Y2S3 [#164] | HSE12 | volume of the unit cell: 116.5 Å³ | number of atoms in the cell: 5 | volume per atom: 23.31 Å³
Fe5Ga3 [#65] | revTPSS | volume of the unit cell: 191.5 Å³ | number of atoms in the cell: 16 | volume per atom: 11.97 Å³
Rh2Au [#164] | PET-OMat-S (machine-learned potential) | volume of the unit cell (3 atoms): 46.10 Å³
WGeSi [#107] | DFT (PBEsol) | volume of the unit cell (Z = 2): 84.74 Å³
K2TeBr6 [#87] | DFT (PBEsol) | volume of the unit cell: 593.9 Å³ | number of formula units Z: 2 | volume per atom: 32.99 Å³
NaNbO3 [#38] | PET-OMat-S (machine-learned potential) | volume of the unit cell (10 atoms): 131.0 Å³ | volume per atom: 13.10 Å³
Zr2NbC3 [#139] | r2SCAN+rVV10 | volume of the unit cell: 148.1 Å³ | number of formula units Z: 2 | volume per atom: 12.35 Å³
RbPtF6 [P-1] | DFT (r2SCAN) | volume of the unit cell: 125.4 Å³ | number of atoms in the cell: 8 | volume per atom: 15.67 Å³
V4W3 [#139] | DFT (r2SCAN) | volume of the unit cell: 200.9 Å³ | number of formula units Z: 2
Cd2HgZn3Te6 [#156] | optB86b-vdW | volume of the unit cell: 383.5 Å³ | number of atoms in the cell: 12 | volume per atom: 31.96 Å³
In2S3 [#166] | DFT-LDA | volume of the unit cell (hexagonal axes): 317.3 Å³ | number of atoms in the cell: 15
K3PaV2S6 [#12] | DFT (r2SCAN) | volume of the unit cell (Z = 2): 544.6 Å³
GeSn2C2 [#44] | rev-vdW-DF2 | volume of the unit cell: 351.3 Å³ | number of formula units Z: 4
Ba3Ge2B6O16 [#2] | DFT (r2SCAN) | volume of the unit cell: 321.6 Å³ | number of formula units Z: 1
TlRuO4 [#131] | DFT (r2SCAN) | volume of the unit cell: 171.6 Å³ | number of formula units Z: 2
Ba2YCu4O8 (Y124) | rVV10 | volume of the unit cell: 418.2 Å³ | number of formula units Z: 2
BeCO3 [#167] | DFT (r2SCAN) | volume of the unit cell (hexagonal axes, 30 atoms): 214.2 Å³
Nb2Co3Mo [#166] | SevenNet-0 (machine-learned potential) | volume of the unit cell (hexagonal axes, Z = 3): 249.5 Å³
CuGaI4 [I-4] | DFT (PBEsol) | volume of the unit cell: 425.5 Å³ | number of atoms in the cell: 12 | volume per atom: 35.45 Å³
Fe7NiB4 [Amm2] | DFT (PBE) | volume of the unit cell (Z = 2): 215.6 Å³
CuPSe [#36] | DFT (r2SCAN) | volume of the unit cell (Z = 8): 462.5 Å³ | volume per atom: 19.27 Å³
BaAgP [P63/mmc] | DFT (r2SCAN) | volume of the unit cell: 156.7 Å³ | number of atoms in the cell: 6 | volume per atom: 26.12 Å³
Sc3AlN4 [#65] | hybrid DFT (HSE06) | volume of the unit cell: 170.2 Å³ | number of formula units Z: 2
ScTi3Sb2P2 [#156] | MS-B86bl | volume of the unit cell: 151.0 Å³ | number of atoms in the cell: 8